First-principles data

formula, theory, closest atomic contact across the interface [angstrom], interface dipole [eV]
Cmcm titanium disilicide (001) on a P4/nbm BaAl2Te4(100) substrate, r²SCAN+rVV10, 2.85, 0.372
Im-3m vanadium(110) on a P3121 germanium dioxide (10-11) substrate, r²SCAN+rVV10, 2.01, 0.92